Computed values

At the r2SCAN+D3(BJ) level, La2ZnSi (Fm-3m) shows a conventional cell volume (Z = 4) of 403.4 Å³.
According to DFT-PBE, orthorhombic Sr2SnSe5 (No. 18) has a unit cell volume of 1796 Å³, a number of atoms in the cell of 64 and a volume per atom of 28.06 Å³.
According to DFT-PBEsol, tetragonal FeMnNi (No. 107) (remark: doubtful) has a unit cell volume (Z = 2) of 62.58 Å³.
At the CHGNet 0.3.0 (machine-learned potential) level, Cu3O (P-31m) shows a unit cell volume (8 atoms) of 90.03 Å³.
At the rev-vdW-DF2 level, Y2In2SeS5 (Cm) shows a unit-cell volume of 517.2 Å³, a number of formula units Z of 2 and a volume per atom of 25.86 Å³.
According to r2SCAN+rVV10, triclinic K9HC13O(OH)8 (No. 1) has a conventional cell volume of 996.0 Å³ and a number of atoms in the cell of 80.
According to LAK, gamma-CuTi-type TiAg has a unit cell volume (4 atoms) of 72.00 Å³ and a volume per atom of 18.00 Å³.
According to DFT-r2SCAN, tetragonal HfOs2Al2 (No. 139) has a cell volume V (Z = 2) of 151.4 Å³ and a volume per atom of 15.14 Å³.
At the DFT-r2SCAN level, cubic Ba2LaPtO6 (No. 225) shows a cell volume V of 633.2 Å³ and a number of formula units Z of 4.
According to DFT-r2SCAN, hexagonal SrPdP (No. 194) has a unit cell volume (6 atoms) of 132.5 Å³ and a volume per atom of 22.09 Å³.
According to DFT (LDA), ZrP2 (P6/mmm) has a cell volume of 46.98 Å³, a number of atoms in the cell of 3 and a volume per atom of 15.66 Å³.
According to DFT-PBEsol, cubic Mg6SnO8 (No. 225) has a unit cell volume (Z = 4) of 625.7 Å³.
According to DFT-PBEsol, NaLaZr2O6 (P4/mmm) has a conventional cell volume of 137.3 Å³, a number of formula units Z of 1 and a volume per atom of 13.73 Å³.
According to DFT-HSE06, monoclinic SrCa5O6 (No. 12) has a cell volume (24 atoms) of 344.6 Å³ and a volume per atom of 14.36 Å³.
According to rigid-ion Morse (force field), monoclinic ordered Sr0.25Ca0.75O (No. 12) has a conventional cell volume of 230.3 Å³ and a number of atoms in the cell of 16.
At the DFT-r2SCAN level, rhombohedral Ca3Ni6PdB2 (No. 166) shows a volume of the unit cell (hexagonal axes, 36 atoms) of 491.4 Å³ and a volume per atom of 13.65 Å³.